Ba2Zr2Al7 (P-3m1)
functional: r²SCAN
cell volume per atom: 29 A^3/atom

C22H26Cl2N6Pd (P-1)
functional: r2SCAN+rVV10
mean atoms-in-molecules (AIM) basin volume for N: 11.0 Å^3
mean atoms-in-molecules (AIM) basin volume for H: 6.3 Å^3
mean atoms-in-molecules (AIM) basin volume for Pd: 17.5 Å^3
mean atoms-in-molecules (AIM) basin volume for C: 10.2 Å^3
mean atoms-in-molecules (AIM) basin volume for Cl: 31.8 Å^3

Zr2Ru6C (Fm-3m)
functional: r²SCAN
unscreened Drude plasma frequency ħω_p: 5.34 eV
lowest plasmon excitation energy: 11.54 eV
total solar absorptance of an opaque surface: 40 %
VLT (10 nm film): 22 %
⟨ε_2^inter⟩ (800–2500 nm): 39

PdSiSe3(100) surface (C2/m), terminated by Se over Se and Pd
functional: r2SCAN+rVV10
surface energy per unit area: 0.2 J m⁻²